| Crystal | Symmetry | Method | Result |
|---|---|---|---|
| V$_{9}$Mg$_{7}$O$_{16}$ | P$\bar{1}$ | HSE06 | unit cell volume 308.2 Å³; number of atoms in the cell 32; volume per atom 9.630 Å³ |
| TaRu2Ti | Fm-3m | PBEsol | unit cell volume (16 atoms) 237.1 Å³; volume per atom 14.82 Å³ |
| InCuPd$_{2}$ | I4/mmm | N12 | conventional cell volume (Z = 2) 121.5 Å³ |
| MgBaSi | P6$_{3}$/mmc | MACE-MPA-0 (machine-learned potential) | cell volume (6 atoms) 178.6 Å³; volume per atom 29.77 Å³ |
| WTeO$_{6}$ | R$\bar{3}$ | PBE | volume of the conventional unit cell (hexagonal axes) 305.0 Å³; number of formula units Z 3 |
| Ta$_{5}$Bi$_{3}$K$_{8}$O$_{24}$ | Pm$\bar{3}$m | r²SCAN | volume of the conventional unit cell 531.2 Å³; number of formula units Z 1; volume per atom 13.28 Å³ |
| CsGeO$_{6}$I | P312 | SevenNet-0 (machine-learned potential) | volume of the unit cell 157.3 Å³; number of atoms in the cell 9; volume per atom 17.48 Å³ |
| sodium cobalt sulfide (Na2CoS2) | Ibam, No. 72 | r²SCAN | unit cell volume 406.4 Å³; number of formula units Z 4; volume per atom 20.32 Å³ |
| Ni$_{3}$Co$_{3}$Fe$_{2}$ | P4mm | MEAM (force field) | unit cell volume 89.99 Å³; number of formula units Z 1; volume per atom 11.25 Å³ |
| orthorhombic Ruddlesden–Popper La4310 | Cmce | vdW-DF2 | unit cell volume 907.8 Å³; number of atoms in the cell 68 |
| ScHfRh2 | Fm-3m | SevenNet-l3i5 (machine-learned potential) | unit cell volume 276.2 Å³; number of atoms in the cell 16 |
| Zr4AlC2 | Cmcm | PBEsol | unit cell volume 456.4 Å³; number of formula units Z 4; volume per atom 16.30 Å³ |
| fluorite-type PtSn2 | Fm-3m | PET-OMat-S (machine-learned potential) | volume of the conventional unit cell 280.6 Å³; number of formula units Z 4 |
| PbHgSeTe | R3m | PBEsol | unit cell volume (hexagonal axes) 431.5 Å³; number of atoms in the cell 12 |
| TaAlB4 | P6/mmm | r²SCAN | volume of the unit cell (Z = 1) 52.74 Å³ |
| strontium peroxide (SrO$_{2}$) | Pnma | r2SCAN+rVV10 | unit cell volume (Z = 4) 178.2 Å³; volume per atom 14.85 Å³ |
| Mg$_{4}$Se$_{3}$S | Pmm2 | r2SCAN+rVV10 | unit cell volume 200.9 Å³; number of atoms in the cell 8 |
| CaB2C16 | Cmmm | r²SCAN | unit cell volume (Z = 2) 442.3 Å³ |
| dibarium silicide (Ba$_{2}$Si) | Pnma | r2SCAN+rVV10 | volume of the unit cell 453.0 Å³; number of formula units Z 4; volume per atom 37.75 Å³ |
| Al$_{3}$Cu$_{3}$SeS$_{5}$ | P31m | SevenNet-0 (machine-learned potential) | conventional cell volume 233.5 Å³; number of formula units Z 1; volume per atom 19.46 Å³ |
| MoPt | Pmma | MS-PBEl | unit cell volume 59.70 Å³; number of atoms in the cell 4; volume per atom 14.92 Å³ |
| RuCoIr$_{2}$Si$_{2}$ | P3m1 | PET-OMat-S (machine-learned potential) | cell volume (Z = 2) 158.1 Å³ |
| ScAuO$_{2}$ | R$\bar{3}$m | HSE06 | unit cell volume (hexagonal axes) 165.8 Å³; number of formula units Z 3; volume per atom 13.82 Å³ |
| ZnAu$_{2}$Sc | Fm$\bar{3}$m | r²SCAN | unit-cell volume (Z = 4) 279.6 Å³ |
| Hf2ZrSe6 | Cm | PET-MAD-S 1.6 (machine-learned potential) | unit cell volume 460.2 Å³; number of atoms in the cell 18; volume per atom 25.57 Å³ |
| Pd$_{2}$Ag$_{2}$Ca$_{3}$Sr | P$\bar{4}$m2 | r²SCAN | unit cell volume 194.8 Å³; number of atoms in the cell 8 |
| LaScCS | R3m | HSE06 | unit cell volume (hexagonal axes) 229.0 Å³; number of atoms in the cell 12 |
| ZnPd | Pnma | r²SCAN | cell volume V 113.8 Å³; number of atoms in the cell 8 |
| TiFe$_{3}$Bi$_{3}$SrO$_{12}$ | R3 | r2SCAN+U | cell volume (hexagonal axes, 60 atoms) 746.4 Å³ |
| Ni$_{3}$Hf | Pm$\bar{3}$m | HSE06 | volume of the unit cell (Z = 1) 50.52 Å³ |
| hexagonal close-packed titanium | - | EAM (force field) | volume of the conventional unit cell (2 atoms) 35.74 Å³ |
| Bi$_{5}$Hf$_{4}$Sb$_{3}$ | Fmm2 | HSE12s+SOC | unit cell volume (Z = 4) 1231 Å³ |